We ran r²SCAN+rVV10 on AuSr₂As (R3̄m) and found that its energy separation between the two highest valence bands is 0.02 eV. When VSrF₇ (P2₁/m) is calculated with DFT (r2SCAN), the energy separation between the two highest valence bands is 0.06 eV. We ran r²SCAN+rVV10 on C₁₄H₈O₃ (C2/c) and found that its energy separation between the two highest valence bands is 0.00 eV. We ran DFT (r2SCAN) on Cs4U3Mo3O20 (P1) and found that its energy separation between the two highest valence bands is 0.07 eV. When CsIn(SO4)2 (P-3) is calculated with DFT (r2SCAN), the energy separation between the two highest valence bands is 0.00 eV. We ran r²SCAN+rVV10 on HgTlSbS₃ (P2₁/m) and found that its energy separation between the two highest valence bands is 0.28 eV. We ran DFT (r2SCAN) on distorted perovskite strontium hafnium sulfide and found that its energy separation between the two highest valence bands is 0.03 eV. We ran DFT (r2SCAN) on lithium thioantimonate (Li₃SbS₄) (Pmn2₁) and found that its energy separation between the two highest valence bands is 0.00 eV. When Rb₅O₂Br (Cmcm) is calculated with r²SCAN+rVV10, the energy separation between the two highest valence bands is 0.00 eV. We ran DFT (r2SCAN) on YAgCr2O8 (I-4) and found that its energy separation between the two highest valence bands is 0.07 eV. When Ba₂OIF (Cmme) is calculated with r²SCAN+rVV10, the energy separation between the two highest valence bands is 0.05 eV. When IrSiSe (P2₁/c) is calculated with DFT (r2SCAN), the energy separation between the two highest valence bands is 0.00 eV. When CsMoO3(IO3) (Pna21) is calculated with DFT (r2SCAN), the energy separation between the two highest valence bands is 0.00 eV. We ran r²SCAN+rVV10 on YAlSe3 (Pm) and found that its energy separation between the two highest valence bands is 0.01 eV. We ran r²SCAN+rVV10 on BaKAsS₄ (P2₁/m) and found that its energy separation between the two highest valence bands is 0.14 eV. We ran r²SCAN+rVV10 on H₂SO₅ (Pbca) and found that its energy separation between the two highest valence bands is 0.00 eV. We ran DFT (r2SCAN) on strontium metavanadate (SrV₂O₆) (C2/m) and found that its energy separation between the two highest valence bands is 0.00 eV. When Ca₂P₂S₆ (P2₁/c) is calculated with DFT (r2SCAN), the energy separation between the two highest valence bands is 0.00 eV. We ran DFT (r2SCAN) on Rb₂HPO₃ (Pnma) and found that its energy separation between the two highest valence bands is 0.00 eV. When CdGaAlS4 (I-4) is calculated with DFT (r2SCAN), the energy separation between the two highest valence bands is 0.03 eV. We ran r²SCAN+rVV10 on TlFrCl₃ (R3̄) and found that its energy separation between the two highest valence bands is 1.46 eV. We ran r²SCAN+rVV10 on C₆H₄IN₃ (P2₁/c) and found that its energy separation between the two highest valence bands is 0.00 eV. We ran r²SCAN+rVV10 on C₁₇H₁₄Cl₂O₄ (P1̄) and found that its energy separation between the two highest valence bands is 0.00 eV. We ran r²SCAN+rVV10 on Au₂NaRbSe₂ (Amm2) and found that its energy separation between the two highest valence bands is 0.39 eV.